Calculated properties

With r²SCAN, we obtain for Ag$_{2}$BiPuSe$_{4}$ (P2/m) a closest Ag–Se contact distance of 2.87 Å, a closest Pu–Se contact distance of 2.94 Å and a closest Bi–Se contact distance of 2.95 Å.
Calculations on Hf$_{3}$Ni$_{2}$Cu (Cmmm) with r²SCAN yield a closest Hf–Ni contact distance of 2.70 Å and a closest Hf–Cu contact distance of 2.75 Å.
Calculations on Ca5Pt2Au (I4/mcm) with r²SCAN yield a minimum Pt–Pt interatomic distance of 2.76 Å, a closest Ca–Pt contact distance of 2.94 Å and a closest Ca–Au contact distance of 3.27 Å.
Calculations on Pt$_{2}$NiAl (P4/mmm) with r²SCAN yield a closest Pt–Al contact distance of 2.64 Å and a closest Pt–Ni contact distance of 2.64 Å.
Calculations on CaAu$_{2}$Al (Pnma) with r²SCAN yield a closest Au–Al contact distance of 2.59 Å and a closest Ca–Au contact distance of 3.09 Å.
With r²SCAN, we obtain for Y$_{4}$CoTe (Pnma) a closest Y–Co contact distance of 2.83 Å and a closest Y–Te contact distance of 3.17 Å.
Calculations on MgTi$_{4}$InC$_{2}$ (P$\bar{6}$m2) with r²SCAN yield a closest Ti–C contact distance of 2.11 Å, a closest Ti–In contact distance of 3.03 Å and a minimum Mg–Mg interatomic distance of 3.11 Å.
With r²SCAN, we obtain for Ag2Zn2F7 (P-1) a closest Zn–F contact distance of 1.96 Å and a closest Ag–F contact distance of 2.17 Å.
Calculations on Ca2TaWO6 (P21/c) with r2SCAN+U yield a closest Ta–O contact distance of 1.98 Å, a closest W–O contact distance of 2.11 Å and a closest Ca–O contact distance of 2.32 Å.
With r2SCAN+rVV10, we obtain for C10H40Mn2N10S6Sn2 (P-1) a closest N–H contact distance of 1.02 Å, a closest H–C contact distance of 1.09 Å, a closest N–Mn contact distance of 2.26 Å and a closest Sn–S contact distance of 2.35 Å.
With r²SCAN, we obtain for K$_{6}$HgF$_{8}$ (R$\bar{3}$) a closest Hg–F contact distance of 2.32 Å and a closest K–F contact distance of 2.64 Å.
Calculations on PdPtBi (C2/m) with r²SCAN yield a minimum Pt–Pt interatomic distance of 2.76 Å, a closest Pt–Bi contact distance of 2.77 Å and a closest Pd–Bi contact distance of 2.82 Å.
Calculations on CrIrAl$_{2}$ (Fm$\bar{3}$m) with r²SCAN yield a closest Cr–Al contact distance of 2.61 Å and a closest Ir–Al contact distance of 2.61 Å.
With r²SCAN, we obtain for Fr$_{2}$AgAlF$_{6}$ (Fm$\bar{3}$m) a closest Al–F contact distance of 1.83 Å, a closest Ag–F contact distance of 2.57 Å and a closest Fr–F contact distance of 3.14 Å.
With r²SCAN, we obtain for AlTa$_{4}$S$_{8}$ (F$\bar{4}$3m) a closest Al–S contact distance of 2.29 Å and a closest Ta–S contact distance of 2.40 Å.
With r2SCAN+rVV10, we obtain for NH$_{4}$At$_{2}$ (P4$_{2}$/nmc) a closest N–H contact distance of 1.03 Å and a closest H–At contact distance of 2.73 Å.
Calculations on Tl$_{2}$PdCl$_{4}$ (P4/mmm) with r2SCAN+rVV10 yield a closest Pd–Cl contact distance of 2.32 Å and a closest Tl–Cl contact distance of 3.25 Å.
Calculations on Ca6GaGe2 (Immm) with r²SCAN yield a minimum Ge–Ge interatomic distance of 2.55 Å, a closest Ca–Ge contact distance of 2.98 Å and a closest Ca–Ga contact distance of 3.23 Å.
Calculations on PrB$_{4}$ (P4/mbm) with r²SCAN yield a minimum B–B interatomic distance of 1.71 Å and a closest Pr–B contact distance of 2.80 Å.
With r²SCAN, we obtain for multilayer Ti$_{3}$C$_{2}$ MXene a closest Ti–C contact distance of 2.06 Å.
Calculations on LaYPdSe$_{3}$ (P2$_{1}$/m) with r²SCAN yield a closest Pd–Se contact distance of 2.55 Å, a closest Y–Se contact distance of 2.78 Å and a closest La–Se contact distance of 3.00 Å.
Calculations on YMg$_{2}$Pt$_{3}$ (P4/mmm) with r²SCAN yield a closest Mg–Pt contact distance of 2.78 Å and a closest Y–Pt contact distance of 2.94 Å.
Calculations on K3PaSe8 (I-42m) with r2SCAN+rVV10 yield a minimum Se–Se interatomic distance of 2.38 Å, a closest Pa–Se contact distance of 2.82 Å and a closest K–Se contact distance of 3.26 Å.
Calculations on CsKUF$_{6}$ (P312) with r2SCAN+U yield a closest U–F contact distance of 2.19 Å, a closest K–F contact distance of 2.65 Å and a closest Cs–F contact distance of 3.04 Å.
Calculations on Ba$_{6}$NpO$_{8}$ (Fm$\bar{3}$m) with r2SCAN+U yield a closest Np–O contact distance of 2.28 Å and a closest Ba–O contact distance of 2.73 Å.
With r²SCAN, we obtain for PdSe$_{2}$S$_{2}$ (P$\bar{1}$) a minimum S–S interatomic distance of 1.99 Å, a minimum Se–Se interatomic distance of 2.33 Å and a closest Pd–S contact distance of 2.39 Å.
With r2SCAN+rVV10, we obtain for Ba2MnAu3Sb4 (P-4m2) a closest Au–Sb contact distance of 2.72 Å, a closest Mn–Sb contact distance of 2.82 Å and a closest Ba–Au contact distance of 3.66 Å.
Calculations on NaUBr$_{6}$ (C2/c) with r2SCAN+rVV10 yield a closest U–Br contact distance of 2.69 Å and a closest Na–Br contact distance of 2.89 Å.
Calculations on Tl$_{2}$CuAsO$_{4}$ (P2$_{1}$) with r²SCAN yield a closest As–O contact distance of 1.68 Å, a closest Cu–O contact distance of 1.83 Å and a closest Tl–O contact distance of 2.57 Å.
With r²SCAN, we obtain for SmYb$_{4}$O(BO$_{3}$)$_{3}$ (Cm) a closest B–O contact distance of 1.38 Å, a closest Sm–O contact distance of 2.29 Å and a closest Yb–O contact distance of 2.29 Å.
Calculations on Sr3Cu3(PO4)4 (P21/c) with r²SCAN yield a closest P–O contact distance of 1.52 Å, a closest Cu–O contact distance of 1.91 Å and a closest Sr–O contact distance of 2.45 Å.
With r2SCAN+rVV10, we obtain for C$_{16}$H$_{10}$F$_{4}$I$_{2}$N$_{6}$O$_{2}$ (P$\bar{1}$) a closest H–N contact distance of 1.01 Å, a closest C–H contact distance of 1.08 Å, a closest C–O contact distance of 1.24 Å, a closest C–N contact distance of 1.33 Å, a closest C–F contact distance of 1.34 Å and a minimum C–C interatomic distance of 1.39 Å.